Within LDA, BaCuSeF [P4/nmm, tetragonal] is found to have a cell volume V (Z = 2) of 152.3 Å³.
Within vdW-DF3-opt2, Nowotny–Juza LiCdP is found to have a unit cell volume (Z = 4) of 224.4 Å³ and a volume per atom of 18.70 Å³.
Within GGA-PBEsol, MgSn<sub>2</sub>Te<sub>3</sub> [P-3m1, trigonal] is found to have a volume of the conventional unit cell of 176.6 Å³ and a number of atoms in the cell of 6.
LiCuMg<sub>2</sub>O<sub>4</sub> [C2/c, monoclinic] was studied in r²SCAN, where its cell volume V (Z = 4) equals 296.6 Å³.
MgZr<sub>3</sub> [P-6m2, hexagonal] was studied in HSE, where its volume of the unit cell equals 93.52 Å³ and its number of formula units Z equals 1.
Within r²SCAN, Li<sub>3</sub>Te<sub>2</sub> [P4mm, tetragonal] is found to have a cell volume V (5 atoms) of 123.1 Å³.
Ag<sub>2</sub>MgGeO<sub>4</sub> [Pc, monoclinic] was studied in r²SCAN, where its unit cell volume equals 220.5 Å³ and its number of atoms in the cell equals 16.
BiTiRuO<sub>6</sub> [P312, trigonal] was studied in r²SCAN, where its conventional cell volume equals 113.7 Å³ and its number of atoms in the cell equals 9.
Within r2SCAN+rVV10, Ba3Ho2P4S16 [Pbcn] is found to have a cell volume (Z = 4) of 2455 Å³.
InGe [P-1, triclinic] was studied in r²SCAN, where its unit cell volume (72 atoms) equals 1834 Å³ and its volume per atom equals 25.47 Å³.
Sc<sub>15</sub>RhMo<sub>8</sub>O<sub>48</sub> [Fmm2, orthorhombic] was studied in r²SCAN, where its unit cell volume equals 3347 Å³ and its number of formula units Z equals 4.
Ba<sub>2</sub>AuIn<sub>3</sub> [Cm, monoclinic] was studied in HSE, where its cell volume V equals 375.5 Å³ and its number of atoms in the cell equals 12.
trirutile ZnTa<sub>2</sub>O<sub>6</sub> was studied in PET-OMat-S (machine-learned potential), where its volume of the unit cell (18 atoms) equals 213.6 Å³ and its volume per atom equals 11.87 Å³.
Within r²SCAN, Ca<sub>3</sub>SnF<sub>2</sub> [Cmcm, orthorhombic] is found to have a volume of the unit cell (24 atoms) of 548.5 Å³.
Within GGA-PBEsol, ScSnN [P-6m2, hexagonal] is found to have a cell volume (Z = 2) of 101.6 Å³.
Within PET-OMAD-S (machine-learned potential), NbP [P-6m2] is found to have a unit-cell volume of 31.07 Å³, a number of atoms in the cell of 2 and a volume per atom of 15.53 Å³.
OsSb2 [Pnnm] was studied in r²SCAN, where its conventional cell volume (6 atoms) equals 130.0 Å³.
Within GGA-PBEsol, 4H-Ag [P6<sub>3</sub>/mmc, hexagonal] is found to have a cell volume of 66.67 Å³ and a number of atoms in the cell of 4.
Within r²SCAN, BaCuInF<sub>7</sub> [C2/c, monoclinic] is found to have a volume of the conventional unit cell (Z = 4) of 570.0 Å³.
Within vdW-DF, Pd [Fm-3m] is found to have a cell volume V of 65.07 Å³ and a number of atoms in the cell of 4.
Within CHGNet 0.3.0 (machine-learned potential), β′-MoO<sub>3</sub> (remark: doubtful) is found to have a cell volume V of 473.5 Å³, a number of formula units Z of 8 and a volume per atom of 14.80 Å³.
La<sub>2</sub>Pt<sub>2</sub>O<sub>7</sub> [Fd-3m, cubic] was studied in r²SCAN, where its conventional cell volume equals 1171 Å³ and its number of formula units Z equals 8.
herzenbergite (SnS) was studied in r2SCAN+rVV10, where its volume of the conventional unit cell equals 198.4 Å³, its number of atoms in the cell equals 8 and its volume per atom equals 24.80 Å³.
Within GGA-PBEsol, CsCl-type YbIn is found to have a unit-cell volume of 51.80 Å³ and a number of formula units Z of 1.